DFT results

Within r2SCAN, Eu₂S₃O₁₂ in R3̄c is found to have an energy above the hull (EAH) of 24 meV atom⁻¹, a crystal binding energy relative to isolated atoms of 4.87 eV atom⁻¹ and a calculated density of 3.20 g/cc. Experiment gives Eu2S3O12 (phase not stated) a density of 3.997 g/cm³ (296 K, sample not very pure, pycnometry).

CsAcH₂F₆ in C2/c was studied in r2SCAN, where its energy above the hull (EAH) equals 54 meV atom⁻¹, its crystal binding energy relative to isolated atoms equals 4.51 eV atom⁻¹, its calculated density equals 5.32 g/cc and its ΔH_f (incl. SOC) equals -3.097 eV atom⁻¹.

WCr₂MnO₈ in Cmmm was studied in r²SCAN+U, where its energy above the hull (EAH) equals 41 meV atom⁻¹ and its calculated density equals 6.44 g/cc.

Within r2SCAN, PuRhHgO₆ in P3̄1c is found to have an energy above the hull (EAH) of 121 meV atom⁻¹, a crystal binding energy relative to isolated atoms of 4.39 eV atom⁻¹, a calculated density of 8.90 g/cc and a ΔH_f (incl. SOC) of -1.546 eV atom⁻¹.

Within r²SCAN+rVV10, BiLaSe₃ in Pnma is found to have an energy above the hull (EAH) of 22 meV atom⁻¹, a crystal binding energy relative to isolated atoms of 4.35 eV atom⁻¹, a calculated density of 7.12 g/cc and a ΔH_f (incl. SOC) of -1.317 eV atom⁻¹.

GaPbRbTe₃ in Cmcm was studied in r²SCAN+rVV10, where its energy above the hull (EAH) equals 33 meV atom⁻¹, its crystal binding energy relative to isolated atoms equals 3.11 eV atom⁻¹, its calculated density equals 5.72 g/cc and its ΔH_f (incl. SOC) equals -0.659 eV atom⁻¹.

Sr5Zn2 in C2/c was studied in r2SCAN, where its energy above the hull (EAH) equals 23 meV atom⁻¹, its crystal binding energy relative to isolated atoms equals 1.79 eV atom⁻¹ and its calculated density equals 3.23 g/cc.

Ag₆Br₅F in P3m1 was studied in r²SCAN+rVV10, where its energy above the hull (EAH) equals 99 meV atom⁻¹, its crystal binding energy relative to isolated atoms equals 2.74 eV atom⁻¹ and its calculated density equals 5.85 g/cc.

GaIn₂Tl₃I₆ in C2/m was studied in r²SCAN+rVV10, where its energy above the hull (EAH) equals 64 meV atom⁻¹, its crystal binding energy relative to isolated atoms equals 2.55 eV atom⁻¹, its calculated density equals 5.75 g/cc and its ΔH_f (incl. SOC) equals -0.498 eV atom⁻¹.

Within r²SCAN+U, Rh2O3(II)-type chromium(III) oxide is found to have an energy above the hull (EAH) of 50 meV atom⁻¹ and a calculated density of 5.36 g/cc. In the lab, Cr2O3 (eskolaite, R-3c) shows a density of 5.22 g/cm³.

Within r²SCAN+rVV10, C₇H₇N₃O₂ in Pc is found to have an energy above the hull (EAH) of 419 meV atom⁻¹, a crystal binding energy relative to isolated atoms of 4.79 eV atom⁻¹ and a calculated density of 1.59 g/cc.

Within r²SCAN+U, Ta₂FeMg₂O₈ in C2/c is found to have an energy above the hull (EAH) of 12 meV atom⁻¹, a calculated density of 6.74 g/cc and a ΔH_f (incl. SOC) of -2.928 eV atom⁻¹.

Ni₃Sr₂F₁₀ in C2/m was studied in r²SCAN+U, where its energy above the hull (EAH) equals 31 meV atom⁻¹ and its calculated density equals 4.85 g/cc.

Within r²SCAN+rVV10, C14H9F3N4O in P-1 is found to have an energy above the hull (EAH) of 329 meV atom⁻¹, a crystal binding energy relative to isolated atoms of 5.19 eV atom⁻¹ and a calculated density of 1.68 g/cc.

Within r²SCAN+U, Ni₂ZnO₄ in I4₁/a is found to have an energy above the hull (EAH) of 0.0 meV atom⁻¹ and a calculated density of 5.95 g/cc.

Within r2SCAN, CrNaP₂S₇ in C2 is found to have an energy above the hull (EAH) of 22 meV atom⁻¹, a crystal binding energy relative to isolated atoms of 3.56 eV atom⁻¹ and a calculated density of 2.30 g/cc.

Within r2SCAN, Li3AuS2 in Ibam is found to have an energy above the hull (EAH) of 0.0 meV atom⁻¹, a crystal binding energy relative to isolated atoms of 3.52 eV atom⁻¹, a calculated density of 4.56 g/cc and a ΔH_f (incl. SOC) of -1.169 eV atom⁻¹.

CeGdCu2O2S2 in P4mm was studied in r2SCAN, where its energy above the hull (EAH) equals 36 meV atom⁻¹, its crystal binding energy relative to isolated atoms equals 5.63 eV atom⁻¹ and its calculated density equals 6.78 g/cc.

Ca2GaIrO6 in P21/c was studied in r2SCAN, where its energy above the hull (EAH) equals 29 meV atom⁻¹, its crystal binding energy relative to isolated atoms equals 5.28 eV atom⁻¹, its calculated density equals 6.50 g/cc and its ΔH_f (incl. SOC) equals -2.179 eV atom⁻¹.

Within r2SCAN, La6MoO12 in R-3 is found to have an energy above the hull (EAH) of 8 meV atom⁻¹, a crystal binding energy relative to isolated atoms of 6.77 eV atom⁻¹ and a calculated density of 6.13 g/cc.

Within r²SCAN+U, MnPO4 in C2/c is found to have an energy above the hull (EAH) of 64 meV atom⁻¹ and a calculated density of 3.07 g/cc. When MnPO4 (purpurite, Pnma) is measured, the density is 3.4 g/cm³.

HfBa₅N₄F₂ in Amm2 was studied in r2SCAN, where its energy above the hull (EAH) equals 36 meV atom⁻¹, its crystal binding energy relative to isolated atoms equals 4.92 eV atom⁻¹, its calculated density equals 6.04 g/cc and its ΔH_f (incl. SOC) equals -1.801 eV atom⁻¹.

GaCa₂GeN in P2₁/m was studied in r2SCAN, where its energy above the hull (EAH) equals 0.0 meV atom⁻¹, its crystal binding energy relative to isolated atoms equals 3.98 eV atom⁻¹ and its calculated density equals 3.89 g/cc.

ErDy₂Li₃Se₆ in C2/m was studied in r2SCAN (remark: 4f levels left out), where its energy above the hull (EAH) equals 0.0 meV atom⁻¹ and its calculated density equals 5.95 g/cc.

Within r2SCAN, Ra2Rh3O8 in P-1 is found to have an energy above the hull (EAH) of 71 meV atom⁻¹, a crystal binding energy relative to isolated atoms of 4.78 eV atom⁻¹, a calculated density of 7.41 g/cc and a ΔH_f (incl. SOC) of -1.554 eV atom⁻¹.

Mo₂La₅O₁₂ in P1 was studied in r²SCAN+U, where its energy above the hull (EAH) equals 0.0 meV atom⁻¹ and its calculated density equals 6.07 g/cc.

Np₂Pa₂S₇ in Cm was studied in r2SCAN, where its energy above the hull (EAH) equals 22 meV atom⁻¹, its crystal binding energy relative to isolated atoms equals 5.86 eV atom⁻¹, its calculated density equals 7.93 g/cc and its ΔH_f (incl. SOC) equals -2.000 eV atom⁻¹.

MgCeI₆ in P3̄1m was studied in r²SCAN+rVV10, where its energy above the hull (EAH) equals 69 meV atom⁻¹, its crystal binding energy relative to isolated atoms equals 3.08 eV atom⁻¹, its calculated density equals 4.67 g/cc and its ΔH_f (incl. SOC) equals -1.217 eV atom⁻¹.

Within r²SCAN+rVV10, NaAg2ThCl8 in P2/m is found to have an energy above the hull (EAH) of 73 meV atom⁻¹, a crystal binding energy relative to isolated atoms of 3.66 eV atom⁻¹, a calculated density of 3.95 g/cc and a ΔH_f (incl. SOC) of -1.629 eV atom⁻¹.

Within r²SCAN+rVV10, CoLa₆Cl₁₀ in P1̄ is found to have an energy above the hull (EAH) of 44 meV atom⁻¹, a crystal binding energy relative to isolated atoms of 4.84 eV atom⁻¹ and a calculated density of 4.24 g/cc.

BiAg₃O₃ in I4₁ was studied in r2SCAN, where its energy above the hull (EAH) equals 3 meV atom⁻¹, its crystal binding energy relative to isolated atoms equals 3.34 eV atom⁻¹, its calculated density equals 8.62 g/cc and its ΔH_f (incl. SOC) equals -0.505 eV atom⁻¹.

Within r²SCAN+U, Li4CrMoO6 in C2 is found to have an energy above the hull (EAH) of 21 meV atom⁻¹ and a calculated density of 4.21 g/cc.